First-principles data

Q: What does r²SCAN give for a single aluminum impurity atom in hP12-WB2 (remark: it replaces W)?
A: The heat of solution at saturation is 0.99 eV and the change of volume is -0.8 Å³ per solute atom.

Task: estimate the HSE06 result for Ag8In3Sb (space group R3m).
Answer: formation energy 0.0 eV per atom

Q: What does HSE06 give for marsturite (NaCaMn3Si5O14(OH))?
A: The calculated least direct gap is 4.60 eV.

Q: What does r²SCAN+rVV10 give for C12H18ClIrO (space group P-1)?
A: The energy above hull is 111 meV/atom, the cohesive energy is 4.62 eV/atom, the density is 2.18 g/cm³ and the formation energy with spin-orbit coupling is -0.181 eV/atom.